Q: What does r2SCAN+rVV10 shifted to the HSE06 gap give for C4H18N2O9P2Zn (space group No. 2)?
A: The photon energy at which the direct absorption coefficient reaches 1 μm⁻¹ is 7.33 eV, the computed E_onset − Eg is 0.50 eV, the photon energy at which the direct absorption coefficient reaches 10 μm⁻¹ is 8.32 eV, the absorption coefficient at 589 nm from direct transitions is 0.00 per μm and the theoretical maximum power conversion efficiency of a 0.5 μm thick solar cell from direct absorption is 0.0 %.

Task: estimate the r2SCAN+U shifted to the HSE06 gap result for Fe5Li5Si7O24 (space group No. 1).
Answer: photon energy at which the direct absorption coefficient reaches 1 μm⁻¹ 4.57 eV, computed E_onset − Eg 0.40 eV, photon energy at which the direct absorption coefficient reaches 10 μm⁻¹ 4.86 eV, absorption coefficient at 589 nm from direct transitions 0.00 per μm and theoretical maximum power conversion efficiency of a 0.5 μm thick solar cell from direct absorption 0.0 %

Task: estimate the r2SCAN+rVV10 shifted to the HSE06 gap result for C8H12O2 (space group P-1).
Answer: photon energy at which the direct absorption coefficient reaches 1 μm⁻¹ 7.00 eV, computed E_onset − Eg 0.26 eV, photon energy at which the direct absorption coefficient reaches 10 μm⁻¹ 7.28 eV, absorption coefficient at 589 nm from direct transitions 0.00 per μm and theoretical maximum power conversion efficiency of a 0.5 μm thick solar cell from direct absorption 0.0 %

Task: estimate the r2SCAN+rVV10 shifted to the HSE06 gap result for AgB2PO6 (space group No. 15).
Answer: photon energy at which the direct absorption coefficient reaches 1 μm⁻¹ 4.08 eV, computed E_onset − Eg 0.27 eV, photon energy at which the direct absorption coefficient reaches 10 μm⁻¹ 6.64 eV, absorption coefficient at 589 nm from direct transitions 0.00 per μm and theoretical maximum power conversion efficiency of a 0.5 μm thick solar cell from direct absorption 0.0 %

Task: estimate the r2SCAN shifted to the HSE06 gap result for MgK2Si3O8 (space group No. 1).
Answer: photon energy at which the direct absorption coefficient reaches 1 μm⁻¹ 6.88 eV, computed E_onset − Eg 0.65 eV, photon energy at which the direct absorption coefficient reaches 10 μm⁻¹ 8.12 eV, absorption coefficient at 589 nm from direct transitions 0.00 per μm and theoretical maximum power conversion efficiency of a 0.5 μm thick solar cell from direct absorption 0.0 %

Task: estimate the r2SCAN+U shifted to the HSE06 gap result for Mn2RbCs2F7 (space group No. 139).
Answer: photon energy at which the direct absorption coefficient reaches 1 μm⁻¹ 6.52 eV, computed E_onset − Eg 1.18 eV, photon energy at which the direct absorption coefficient reaches 10 μm⁻¹ 7.64 eV, absorption coefficient at 589 nm from direct transitions 0.00 per μm and theoretical maximum power conversion efficiency of a 0.5 μm thick solar cell from direct absorption 0.0 %

Task: estimate the r2SCAN shifted to the HSE06 gap result for GaIn2Na3O6 (space group No. 12).
Answer: photon energy at which the direct absorption coefficient reaches 1 μm⁻¹ 4.35 eV, computed E_onset − Eg 0.45 eV, photon energy at which the direct absorption coefficient reaches 10 μm⁻¹ 4.81 eV, absorption coefficient at 589 nm from direct transitions 0.00 per μm and theoretical maximum power conversion efficiency of a 0.5 μm thick solar cell from direct absorption 0.0 %

Q: What does r2SCAN+rVV10 shifted to the HSE06 gap give for Ba(OH)Br·4H2O (space group No. 2)?
A: The photon energy at which the direct absorption coefficient reaches 1 μm⁻¹ is 5.75 eV, the computed E_onset − Eg is 0.08 eV, the photon energy at which the direct absorption coefficient reaches 10 μm⁻¹ is 6.46 eV, the absorption coefficient at 589 nm from direct transitions is 0.00 per μm and the theoretical maximum power conversion efficiency of a 0.5 μm thick solar cell from direct absorption is 0.0 %.